Simulation summary

Formula  Space group  Method  Result
MnBr2  Fd-3m  r²SCAN+U+rVV10  volume of the conventional unit cell 1298 Å³; number of atoms in the cell 48; volume per atom 27.04 Å³
monoclinic ZrO2  P21/c  r2SCAN meta-GGA  cell volume (12 atoms) 141.7 Å³; volume per atom 11.80 Å³